Rh2 Si1 Sr2 [C2/c]; r2SCAN; formation energy from the elements -0.6 eV/atom
Br1 Ho1 I2 [C2/m]; r2SCAN+rVV10 (remark: 4f levels left out); E_hull 9 meV atom⁻¹; mass per unit volume 5.19 g/cc; formation energy per atom including spin-orbit coupling -1.756 eV/atom
RbTiVBr6 [C2/c]; r2SCAN+U+rVV10 shifted to the HSE06 gap; refractive index at 589 nm at 7° to the c axis 1.87; RI at 589 nm (along b) 1.98; n (λ = 589 nm, E nearly ⊥ bc) 2.00
Au3 La2 Rh1 Zn4 [P-4m2]; r2SCAN+SOC; electronic density of states near the Fermi level (within about 0.4 eV) 0.565 states/eV per atom
Hf2 Ni4 Sb4 Zr1 [I-42m]; r2SCAN (remark: signs depend on the cell's orientation); lattice-mediated part of the Pockels coefficient r41 -0.48 pm/V; lattice-mediated part of the Pockels coefficient r63 -0.46 pm/V
As1 Ca1 Cu1 O4 [Imma]; r2SCAN; shortest As–O bond length 1.66 angstrom; shortest Cu–O bond length 1.85 angstrom; shortest Ca–O bond length 2.35 angstrom
FrTl2NbSeS3 [Cm]; r2SCAN; one-third of the trace of the high-frequency dielectric tensor 5.224; long-wavelength refractive index n∞ averaged over polarisation directions 2.286
Ag2 Cu1 O4 P1 [P1]; r2SCAN+rVV10; formation energy from the elements -1.3 eV/atom
Au1 P1 Se3 Sn1 [P-1]; r2SCAN+rVV10; monolayer ionization potential 5.16 eV; χ (monolayer) 3.97 eV; overall nucleus-to-nucleus thickness of the 2D sheet 5.28 angstrom; d_interlayer (bulk) 7.75 angstrom; minimum interatomic separation between neighbouring layers 2.77 angstrom
C6H16F2N4O2 [P1]; r2SCAN+rVV10; elastic stiffness C44 5.0 GPa; elastic stiffness C55 5.9 GPa; elastic stiffness C66 8.3 GPa; elastic stiffness C14 1.0 GPa; elastic stiffness C15 -2.5 GPa; elastic stiffness C16 -1.8 GPa
sulvanite (Cu3VS4), point defect H_i; DD-RSH-CAM; (+1/0) charge transition level below the CBM 2.52 eV
C1 Ta1 Zr1 [Pmmn]; r2SCAN; elastic stiffness C11 362 GPa; elastic stiffness C12 104 GPa; elastic stiffness C13 86.3 GPa; elastic stiffness C22 463 GPa; elastic stiffness C23 115 GPa; elastic stiffness C33 222 GPa
As1 Ca4 Li2 Na2 P2 Sb1 [Pm]; r2SCAN; electron effective mass m* 0.48 m_0
Hf4PdCu [Cmmm], neutral Cu vacancy, 36-atom cell, from the pure elements; PET-MAD-S 1.6 (machine-learned potential); ΔEf 1.0 eV
Ba3 Lu2 O5 Te1 [P4/mmm]; r2SCAN; volume 20 Å3/atom
NaTl3Tc2O8 [C2/m]; r2SCAN; magnitude of the Tc spin magnetic moment with spin-orbit coupling 0.40 μ_B; total ms (with SOC) 1.99 μB per formula unit
O9 Tl1 U3 [Cmmm]; HSE06; largest magnitude of the magnetisation integrated over one U-centred atomic sphere 0.88 μ_B
Mo4 Ta3 Ti1 [P4/mmm], point defect Hf_Ta (site 2 of 3), 1 in 12; BEEF-vdW; substitution energy E_sub 0.5 eV
CaNiAuSi2 [I-4m2]; MS2 (remark: doubtful: it includes the strain energy of another functional's geometry); formation energy from the elements -0.4 eV/atom
Be2 N3 P1 [Cmc2_1], point defect O_N, site 8b at 0.16 0.17 0.38, in the growth that favours it most; r2SCAN with HSE06 band edges (remark: further charges may be stable); formation energy in the +1 charge state with the Fermi level at the valence band maximum -1.95 eV; formation energy in the 0 charge state with the Fermi level at the valence band maximum 3.31 eV; formation energy in the -1 charge state with the Fermi level at the valence band maximum 7.90 eV
wurtzite GaN [P63mc], Al on Ga's site next to P on N's site; r2SCAN; Eb (Al_Ga× + P_N• ⇌ (Al_Ga-P_N)•, energy released on pairing) -0.27 eV; Eb (Al_Ga× + P_N× ⇌ (Al_Ga-P_N)×, energy released on pairing) -0.27 eV
PbWO3(SeO3) [P-1]; r2SCAN; 6s orbital population per Pb atom (occupied states) 1.9; Pb 6s-band center vs. VBM (occupied states) -5.06 eV; 6p orbital population per Pb atom (occupied states) 0.8; Pb 6p-band center vs. VBM (occupied states) -3.62 eV; 5d orbital population per W atom (occupied states) 3.1; W 5d-band center vs. VBM (occupied states) -4.47 eV
tetragonal AgInSe2(103) grown on chalcopyrite CuInTe2(103); r2SCAN+rVV10 with HSE06 band edges (remark: not checked against measurements); VBO (AgInSe2 relative to CuInTe2) -0.62 eV; CBO (AgInSe2 relative to CuInTe2) -0.57 eV
Zr2ZnAl3 [P63/mmc]; LDA; mass per unit volume 5.50 g/cc; formation energy with respect to competing phases 16 meV atom⁻¹; total density of states (TDOS) at EF 0.53 per eV per atom
CuTaF6 [R-3]; r2SCAN; shear elastic modulus 9.0 GPa; Young's modulus of elasticity 22.7 GPa; Poisson's ratio 0.26; mass per unit volume 5.32 g/cc; bulk modulus of elasticity 14.7 GPa; elastic anisotropy index Aᵁ 1.8
C4 Si2 Ti1 W1 [P3m1]; MACE-MPA-0 (machine-learned potential) (remark: doubtful: the cell is unstable against strain in DFT); compression modulus 173 GPa
La1 Ni6 Sn6 [Immm]; r2SCAN; Drude plasma frequency 2.95 eV; root-mean-square Fermi velocity 3.48 ×10⁵ m/s; ρλ 22.3 ×10⁻¹⁶ Ω m²; minimum unscreened plasma frequency 2.49 eV; maximum plasma energy ħω_p 3.61 eV; ρλ along the most favorable axis 18.2 ×10⁻¹⁶ Ω m²
Ga2 In1 N3 (010) surface [Cmc2_1]; r2SCAN; surface energy 1.7 J/m^2
In3 Ir1 Sn1 [C2/m]; r2SCAN; DOS at EF 0.50 per eV per atom
trigonal SiO2(01-11) on a cubic CdS(110) substrate; r2SCAN+rVV10; minimum interfacial distance 2.03 angstrom
FeSe2 [Pa-3], F on Se's site; r2SCAN with HSE06 band edges; luminescence band width at room temperature for capture of a hole by the defect with charge 0 0.21 eV
quartz (silicon dioxide) [P3_221], N_O–N_O; PBE0 (remark: the host may rearrange around N_O–N_O(+2)); (+2/+1) charge transition level above the VBM 1.24 eV